First-principles data

According to r2SCAN+rVV10, Ba2SrTe2 (space group P4/mbm) has a volume of the unit cell (Z = 2) of 398.4 Å³.

According to DFT (PBEsol), W$_{3}$MoC$_{4}$ (space group Amm2, no. 38) has a unit cell volume of 164.1 Å³, a number of formula units Z of 2 and a volume per atom of 10.25 Å³.

At the LDA+U level, ScInCrWO8 (space group P3m1) shows a conventional cell volume of 190.7 Å³, a number of formula units Z of 1 and a volume per atom of 15.89 Å³.

According to r2SCAN meta-GGA, Cd$_{2}$PI (space group Pna2$_{1}$, no. 33) has a unit cell volume of 517.1 Å³ and a number of formula units Z of 4.

At the HSE06 hybrid DFT level, Ba$_{2}$STe (space group R$\bar{3}$m, no. 166) shows a conventional cell volume (hexagonal axes) of 454.7 Å³ and a number of formula units Z of 3.

At the r2SCAN meta-GGA level, Y2Ti5AlSi2 (space group I4/mmm) shows a cell volume V (Z = 2) of 381.6 Å³ and a volume per atom of 19.08 Å³.

According to PET-OMat-S (machine-learned potential), Y$_{2}$CoNi$_{4}$Sn$_{3}$ (space group P$\bar{4}$m2, no. 115) has a volume of the unit cell (Z = 1) of 181.4 Å³.

According to r2SCAN meta-GGA, K₃PrS₃ (potassium praseodymium sulfide) (space group No. 167) has a cell volume V (hexagonal axes) of 1193 Å³ and a number of atoms in the cell of 42.

At the HSE06 hybrid DFT level, Lu$_{2}$Pd$_{2}$PBiO$_{2}$ (space group P4mm, no. 99) shows a volume of the unit cell of 145.2 Å³ and a number of atoms in the cell of 8.

According to PET-OMat-S (machine-learned potential), Na$_{4}$ScNbN$_{4}$ (space group P2/m, no. 10) has a cell volume V of 164.5 Å³ and a number of atoms in the cell of 10.

According to r2SCAN meta-GGA, Hf$_{8}$Al$_{2}$Bi$_{2}$N$_{5}$ (space group P$\bar{3}$m1, no. 164) has a unit cell volume of 278.3 Å³ and a number of formula units Z of 1.

According to r2SCAN meta-GGA, Ba$_{4}$Ca$_{4}$Ga$_{3}$Sn (space group P1, no. 1) has a conventional cell volume (Z = 1) of 443.8 Å³.

According to r2SCAN meta-GGA, Ba6PdAu2 (space group Pnnm) has a unit cell volume of 864.9 Å³ and a number of formula units Z of 2.

At the DFT (PBEsol) level, PdTe (space group P6$_{3}$mc, no. 186) shows a unit cell volume of 101.5 Å³ and a number of atoms in the cell of 4.

At the r2SCAN+rVV10 level, ZrAu$_{2}$AsP (space group Pmmn, no. 59) shows a conventional cell volume of 709.2 Å³ and a number of formula units Z of 8.

According to r2SCAN meta-GGA, delta-Ni$_{2}$Si has a volume of the conventional unit cell of 127.9 Å³, a number of atoms in the cell of 12 and a volume per atom of 10.66 Å³.

According to r2SCAN meta-GGA, Pd$_{5}$Cu (space group P4/mmm, no. 123) has a volume of the unit cell of 86.22 Å³, a number of formula units Z of 1 and a volume per atom of 14.37 Å³.

According to HSE06 hybrid DFT, Zr$_{3}$Sn$_{3}$Ta$_{2}$N$_{2}$ (space group Fmmm, no. 69) has a unit cell volume of 727.3 Å³ and a number of atoms in the cell of 40.

According to DFT (PBEsol), Ga$_{5}$N$_{3}$As$_{2}$ (space group C2, no. 5) has a unit cell volume of 301.4 Å³ and a number of formula units Z of 2.

According to r2SCAN+rVV10, VW$_{2}$Se$_{2}$S$_{2}$ (space group P$\bar{1}$, no. 2) has a volume of the unit cell (Z = 2) of 248.4 Å³.

At the r2SCAN meta-GGA level, FePt$_{2}$Cd (space group I4/mmm, no. 139) shows a unit-cell volume (Z = 2) of 124.2 Å³.

According to r2SCAN+D4, SiCl4 (space group P21/c) has a cell volume V (20 atoms) of 566.8 Å³.

According to r2SCAN meta-GGA, Er$_{3}$Ni$_{6}$Si$_{2}$ (space group Im$\bar{3}$m, no. 229) has a unit cell volume (44 atoms) of 647.2 Å³.

At the HISS level, CoSn$_{4}$ (space group P4/nbm, no. 125) shows a unit cell volume of 217.0 Å³ and a number of formula units Z of 2.